DFT results

Task: estimate the r2SCAN+U result for gamma-nickel(II) orthosilicate.
Answer: mean linear thermal expansion (1000 K) 8.0 ppm/K and mean linear thermal expansion (1300 K) 8.1 ppm/K

Q: What does r²SCAN give for bcc Fe (Im-3m)?
A: The mean linear thermal expansion (1000 K) is 13.3 ppm/K and the mean linear thermal expansion (1300 K) is 13.5 ppm/K.

Q: What does r²SCAN give for Ni3Sn4 (C2/m, No. 12)?
A: The mean linear thermal expansion (100 K) is 9.9 ppm/K, the mean linear thermal expansion (200 K) is 12.9 ppm/K, the mean linear thermal expansion (300 K) is 13.7 ppm/K, the mean linear thermal expansion (400 K) is 14.0 ppm/K, the mean linear thermal expansion (500 K) is 14.2 ppm/K and the mean linear thermal expansion (700 K) is 14.4 ppm/K.
As measured, it has a linear thermal expansion coefficient of 13.7 10⁻⁶/K (298 K).

Q: What does r2SCAN+rVV10 give for ordered Mg0.5Zn0.5Se (P-4m2, No. 115)?
A: The mean linear thermal expansion (1000 K) is 7.1 ppm/K and the mean linear thermal expansion (1300 K) is 7.1 ppm/K.

Q: What does r2SCAN+rVV10 give for zinc-blende InSb (F-43m)?
A: The mean linear thermal expansion (1000 K) is 5.4 ppm/K and the mean linear thermal expansion (1300 K) is 5.4 ppm/K.

Q: What does r²SCAN give for WC-type niobium mononitride (P-6m2, No. 187)?
A: The mean linear thermal expansion (1000 K) is 5.9 ppm/K and the mean linear thermal expansion (1300 K) is 6.0 ppm/K.

Q: What does r2SCAN+U give for MgNi2O4 (I41/a, No. 88)?
A: The mean linear thermal expansion (100 K) is 1.1 ppm/K, the mean linear thermal expansion (200 K) is 4.3 ppm/K, the mean linear thermal expansion (300 K) is 6.3 ppm/K, the mean linear thermal expansion (400 K) is 7.3 ppm/K, the mean linear thermal expansion (500 K) is 7.9 ppm/K and the mean linear thermal expansion (700 K) is 8.5 ppm/K.

Task: estimate the r²SCAN result for Y5Ge3 (P63/mcm, No. 193).
Answer: mean linear thermal expansion (100 K) 7.7 ppm/K, mean linear thermal expansion (200 K) 9.7 ppm/K, mean linear thermal expansion (300 K) 10.2 ppm/K, mean linear thermal expansion (400 K) 10.4 ppm/K, mean linear thermal expansion (500 K) 10.6 ppm/K and mean linear thermal expansion (700 K) 10.7 ppm/K

Task: estimate the r²SCAN result for AgTi2(PO4)3 (silver titanium phosphate) (R-3c, No. 167).
Answer: mean linear thermal expansion (1000 K) 1.9 ppm/K

Task: estimate the r²SCAN result for Co20Al3B6 (Fm-3m).
Answer: mean linear thermal expansion (100 K) 5.8 ppm/K, mean linear thermal expansion (200 K) 10.4 ppm/K, mean linear thermal expansion (300 K) 12.3 ppm/K, mean linear thermal expansion (400 K) 13.3 ppm/K, mean linear thermal expansion (500 K) 13.8 ppm/K and mean linear thermal expansion (700 K) 14.4 ppm/K

Q: What does r²SCAN give for GaO (gallium monoxide) (P41212, No. 92)?
A: The mean linear thermal expansion (1000 K) is 1.9 ppm/K and the mean linear thermal expansion (1300 K) is 2.0 ppm/K.

Q: What does r²SCAN give for spinel cadmium indium sulfide?
A: The mean linear thermal expansion (1000 K) is 9.4 ppm/K and the mean linear thermal expansion (1300 K) is 9.4 ppm/K.

Q: What does r²SCAN give for Ti2Rh6B (Fm-3m)?
A: The mean linear thermal expansion (100 K) is 5.2 ppm/K, the mean linear thermal expansion (200 K) is 7.5 ppm/K, the mean linear thermal expansion (300 K) is 8.3 ppm/K, the mean linear thermal expansion (400 K) is 8.7 ppm/K, the mean linear thermal expansion (500 K) is 8.9 ppm/K and the mean linear thermal expansion (700 K) is 9.2 ppm/K.

Task: estimate the r²SCAN result for LaIr2 (Fd-3m, No. 227).
Answer: mean linear thermal expansion (1000 K) 9.0 ppm/K and mean linear thermal expansion (1300 K) 9.1 ppm/K

Q: What does r²SCAN give for stannite CZGSe?
A: The mean linear thermal expansion (100 K) is 5.7 ppm/K, the mean linear thermal expansion (200 K) is 9.2 ppm/K, the mean linear thermal expansion (300 K) is 10.1 ppm/K, the mean linear thermal expansion (400 K) is 10.4 ppm/K, the mean linear thermal expansion (500 K) is 10.6 ppm/K and the mean linear thermal expansion (700 K) is 10.8 ppm/K.